DFT results

Formula  Symmetry  Theory  Remark  Result
Ba2NiWO6  Fm-3m, no. 225  LDA+U  -  unit cell volume 503.0 Å³; number of atoms in the cell 40; volume per atom 12.58 Å³
Cr3SeI7  P3m1  r2SCAN+U+rVV10  -  unit-cell volume 346.9 Å³; number of atoms in the cell 11; volume per atom 31.54 Å³
SnGeSeTe  R3m  BEEF-vdW  -  conventional cell volume (hexagonal axes) 361.7 Å³; number of atoms in the cell 12
Mg3Ni2Zn  Fd-3m, no. 227  r2SCAN  -  cell volume (96 atoms) 1485 Å³
beta-HgS  -  PET-OMat-S (machine-learned potential)  -  conventional cell volume (8 atoms) 215.8 Å³; volume per atom 26.98 Å³
Sn2Te3  Pnma, no. 62  r2SCAN+rVV10  -  unit cell volume 655.1 Å³; number of formula units Z 4
Co3Ni5Al4  P3m1, no. 156  r2SCAN  -  conventional cell volume (Z = 1) 136.7 Å³
Pb2ZnI6  P-31m  PET-OMAD-S+D3(BJ) (machine-learned potential)  -  volume of the conventional unit cell 320.4 Å³; number of atoms in the cell 9
Na2HCl  R-3m  PBEsol  -  unit cell volume (hexagonal axes, 12 atoms) 217.8 Å³
Tl3Bi3NpSe8  R-3m, no. 166  r2SCAN+rVV10  -  volume of the unit cell (hexagonal axes) 1396 Å³; number of atoms in the cell 45; volume per atom 31.02 Å³
LaTaO4  Pbca  HSEsol  -  conventional cell volume 649.0 Å³; number of formula units Z 8
Zr3SiO8  I-42m, no. 121  r2SCAN  -  conventional cell volume (Z = 2) 257.8 Å³
MgPb3SnSe5  R3m, no. 160  HSE06  -  volume of the conventional unit cell (hexagonal axes) 815.1 Å³; number of atoms in the cell 30; volume per atom 27.17 Å³
CuInTe2  C2/m  PBE  -  volume of the conventional unit cell 203.1 Å³; number of atoms in the cell 8; volume per atom 25.39 Å³
Sr5Pd  P4/mmm, no. 123  LDA  -  unit cell volume (6 atoms) 226.9 Å³; volume per atom 37.82 Å³
Si5CGe4  Imm2, no. 44  PBEsol  -  unit cell volume 370.1 Å³; number of formula units Z 2
Li2TiGeO5  P4/nmm, no. 129  HSE06  -  cell volume (18 atoms) 193.7 Å³; volume per atom 10.76 Å³
Ba2ScTaO6  P4/mmm  r2SCAN  -  unit cell volume 140.6 Å³; number of atoms in the cell 10; volume per atom 14.06 Å³
Hf7ZrV6Fe6W4  R3m, no. 160  r2SCAN  -  unit cell volume (hexagonal axes) 1156 Å³; number of formula units Z 3
Ag2SiTe3  Imm2, no. 44  r2SCAN+rVV10  -  cell volume (12 atoms) 359.3 Å³
Ta3Hf2ZrSb2  Pm, no. 6  SevenNet-0 (machine-learned potential)  -  cell volume V (Z = 1) 159.9 Å³
C8H10N4Se2  C2/c, no. 15  r2SCAN+rVV10  -  cell volume V 1010 Å³; number of formula units Z 4; volume per atom 10.52 Å³
α-SrMnO3  P6_3/mmc, no. 194  MACE-MPA-0 (machine-learned potential)  not the ground state  conventional cell volume (Z = 4) 244.7 Å³
cubic perovskite BaMoO3  -  r2SCAN  -  conventional cell volume (Z = 1) 66.65 Å³